Calculated properties

Crystal; Symmetry; System; Method; Remark; Result
CaAgBiSe3; P2_1/m, no. 11; -; r2SCAN+rVV10; -; "V_zz(Ag) 3.93 ×10²¹ V/m²; Ag quadrupolar asymmetry parameter η_Q 0.18; V_zz(Ca) 1.13 ×10²¹ V/m²; Ca quadrupolar asymmetry parameter η_Q 0.59; unsigned quadrupole coupling constant (QCC) of Ca 1.12 MHz; position of the highest-frequency peak in the calcium NQR spectrum 0.231 MHz"
W3Mo2S5Se5; Cm; sheet, 2 layers; r2SCAN+D3(BJ); -; average electron effective mass 0.42 m_e
R-3m RbLaO2(0001) on P63/mmc BN(0001); -; -; r2SCAN+rVV10 with HSE06 band edges; -; "ΔE_v (RbLaO2 relative to BN) 4.14 eV; ΔE_c (RbLaO2 relative to BN) 3.37 eV"
RbNaCuBr4; P-1; -; r2SCAN+U+rVV10; -; Weiss constant θ -12 K
Ta6CrMn5; Cmmm, no. 65; -; r²SCAN; metallic, and in good metals electrons carry most of the heat; "bulk modulus divided by modulus of rigidity 2.11; v_l 5.41 km/s; transverse sound velocity 2.92 km/s; mean acoustic wave velocity 3.25 km/s; Debye temperature 400 K; minimal lattice thermal conductivity (k_min) 1.1 W/m·K"
AgAu3; P6_3/mmc, no. 194; -; r²SCAN; -; volume 17.5 Å3/atom
Ti2Rh6H; Fm-3m, no. 225; -; r²SCAN; -; formation enthalpy -0.62 eV per atom
Nd2Rh2In; P4/mbm, no. 127; -; r²SCAN; -; formation enthalpy -0.74 eV per atom